First-principles data

| compound | space group | theory | result |
|---|---|---|---|
| Ti2PdN | R3m | BLYP | cell volume V (hexagonal axes) 160.8 Å³; number of atoms in the cell 12 |
| Ba3In2Zn | P4/mmm | PET-OMAD-S (machine-learned potential) | cell volume V (Z = 1) 209.7 Å³; volume per atom 34.95 Å³ |